Computed values

Within HSE06 + spin-orbit coupling, hole transport in rutile MgF₂ [#136] is found to have a S (600 K, doping 1e+18 cm⁻³) of 736 μV/K, a S (600 K, doping 1e+19 cm⁻³) of 538 μV/K, a S (600 K, doping 1e+20 cm⁻³) of 342 μV/K and a S (600 K, doping 1e+21 cm⁻³) of 166 μV/K. Within optPBE-vdW, 3R-MoSe₂ is found to have a min. optical phonon freq. at Γ (imag. as negative) of 160.0 cm^-1. Within PET-OMat-S (machine-learned potential), Hf₆NiSb₂ [#189] is found to have a ΔEf of -0.5 eV per atom. As2S3 [C2/m] was studied in HSE06 + spin-orbit coupling, where its intrinsic carrier concentration ni at T = 900 K equals 4.1e+16 per cm³.